Simulation summary

Task: estimate the r2SCAN+rVV10 result for Ca3PbSnAs2Se2 in R-3m.
Answer: magnetic moment 0.00 μB per formula unit

Task: estimate the r2SCAN result for CrThSe3 in Pnma.
Answer: net moment per formula unit 4.0 μB